Computed values

Calculations on Zn3GaRhO6 [R3m] with DFT (r2SCAN) yield a bulk-to-shear modulus ratio of 3.29, a speed of longitudinal sound waves of 6.42 km/s, a speed of sound (transverse waves) of 2.99 km/s, a v_m of 3.36 km/s, a Debye temperature of 448 K and a minimum lattice contribution to the thermal conductivity of 1.4 W/mK.